DFT results

crystal & space group & theory & remark & result \\
\hline
AlCo3Pd3Fe & P-4m2, tetragonal & EAM (force field) & - & conventional cell volume 106.8 Å³; number of formula units Z 1 \\
Zn3Co & I4/mmm, tetragonal & r2SCAN & - & cell volume V 101.7 Å³; number of formula units Z 2; volume per atom 12.71 Å³ \\
omega-phase hafnium & - & PBEsol & doubtful & cell volume V 63.93 Å³; number of atoms in the cell 3; volume per atom 21.31 Å³ \\
AuAg & P4/nmm & vdW-DF3-opt1 & - & unit-cell volume 68.35 Å³; number of atoms in the cell 4; volume per atom 17.09 Å³ \\
NdPtSb & P63/mmc & r2SCAN & - & unit cell volume 147.2 Å³; number of atoms in the cell 6; volume per atom 24.53 Å³ \\
MgAgAs & F-43m & r2SCAN & - & conventional cell volume (Z = 4) 241.2 Å³ \\
In5GaAs2Sb4 & P3m1 & SG4 & - & cell volume 377.2 Å³; number of formula units Z 1 \\
CdTi2 & P63/mmc, hexagonal & OFR2 & - & unit-cell volume (6 atoms) 109.0 Å³ \\
PdBi & Cmc21 & r2SCAN & - & unit cell volume (Z = 16) 686.4 Å³; volume per atom 21.45 Å³ \\
Sn3GeSe4 & P2/c, monoclinic & MACE-MPA-0 (machine-learned potential) & - & volume of the conventional unit cell 421.8 Å³; number of formula units Z 2 \\
Zn3BeS3Se & Cm, monoclinic & N12 & - & volume of the conventional unit cell (16 atoms) 296.6 Å³ \\
In4SeS & P-3m1 & optPBE-vdW & - & unit cell volume 335.0 Å³; number of atoms in the cell 12; volume per atom 27.92 Å³ \\